Calculations on HoTaN2 [P63/mmc] with r2SCAN, harmonic, at constant volume yield a Cv (r2SCAN, harmonic, T = 298 K) of 76.0 J/(mol K). With PBEsol+DMFT, we obtain for HfMoN2 [P-6] an electronic specific heat coefficient of 2.128 mJ/(mol K²). Calculations on RuB [P-6m2] with PBEsol+DMFT yield an electronic specific heat coefficient of 1.378 mJ/(mol K²). With DFT-r2SCAN, we obtain for BaPt3O6 [Cmmm] a minimum optical phonon frequency ω_min at the Γ point (imaginary modes negative) of 69.43 cm-1, a directionally averaged linear coefficient of thermal expansion (CTE) at room temperature of 4.730 ppm/°C, a thermodynamic Grüneisen parameter γth at room temperature of 1.043, a constant-pressure heat capacity (Cp) at room temperature of 194.9 J/(mol K) and an entropy S at T = 298.15 K of 212.2 J/(mol K). With DFT-r2SCAN, we obtain for Y2Ru3IrGe4 [P-4m2] an E above hull of 0.0 meV/atom, a cohesion energy of 5.73 eV atom⁻¹, a DOS(EF) of 0.41 per eV per atom, a γ_bare of 9.6 mJ/(mol K²), a mass density of 9.09 g/cm³ and a formation energy with SOC of -0.751 eV atom⁻¹. Calculations on TiIr6Ga5 [Immm] with DFT-r2SCAN yield an E above hull of 34 meV/atom, a cohesion energy of 5.71 eV atom⁻¹, a DOS(EF) of 0.27 per eV per atom, a γ_bare of 7.8 mJ/(mol K²), a mass density of 15.29 g/cm³ and a formation energy with SOC of -0.545 eV atom⁻¹. With PBEsol+DMFT, we obtain for the (001) facet of RuFeIr3 [C2/m] (10.2 Å film) an electronic specific heat coefficient of 22.075 mJ/(mol K²). Calculations on CuIn3As2Se2 [P-4m2] with r2SCAN+rVV10 yield an E above hull of 8 meV/atom, a cohesion energy of 3.39 eV atom⁻¹, a DOS(EF) of 0.004 per eV per atom, a γ_bare of 0.072 mJ/(mol K²) and a mass density of 5.68 g/cm³. Calculations on Zr3MnSi2 [Pnma] with DFT-r2SCAN yield an E above hull of 123 meV/atom, a cohesion energy of 5.61 eV atom⁻¹, a DOS(EF) of 0.56 per eV per atom, a γ_bare of 7.92 mJ/(mol K²) and a mass density of 5.92 g/cm³. With DFT-r2SCAN, we obtain for Y2MgAl2 [Cmmm] an E above hull of 19 meV/atom, a cohesion energy of 3.82 eV atom⁻¹, a DOS(EF) of 0.70 per eV per atom, a γ_bare of 8.25 mJ/(mol K²) and a mass density of 3.54 g/cm³. With PBEsol+DMFT, we obtain for MoCr2C [Cmcm] an electronic specific heat coefficient of 7.568 mJ/(mol K²). Calculations on Ho2In [P63/mmc] with DFT-r2SCAN yield an E above hull of 0.0 meV/atom, a DOS(EF) of 0.91 per eV per atom, a γ_bare of 6.45 mJ/(mol K²), a mass density of 8.98 g/cm³ and a net magnetic moment excluding 4f moments of 0.76 μB per formula unit.